Crystal	Case	Functional	Remark	Result
a-SiNO (atomic ratio Si:N:O = 36.4:18.2:45.5)	point defect Ir_Si, site-to-site average	hybrid DFT (HSE06)	this method missed its lab check in oxides; a learned potential made the glass; HSE06 spreads holes too much in silica; often inside a band	ε_vert(0→+1) − E_VBM -0.12 eV; E_CBM − ε_vert(0→+1) 5.57 eV; ε_vert(-1→-2) − E_VBM 5.85 eV; E_CBM − ε_vert(-1→-2) -0.40 eV
Nb5Se4(110) (I4/m) on top of GdTaO4(11-1) (P2/c)	-	r2SCAN+rVV10	this method failed a lab check: work of separation	work of interfacial separation 0.974 J m⁻²